Computed values

r²SCAN+U run on potassium iron oxide (KFeO2) (space group C2/c, monoclinic) finished: volume of the conventional unit cell = 282.9 Å³, number of formula units Z = 4, volume per atom = 17.68 Å³
PBEsol run on Nb2MoWS10 (space group P-4m2) finished: unit-cell volume (14 atoms) = 339.9 Å³, volume per atom = 24.28 Å³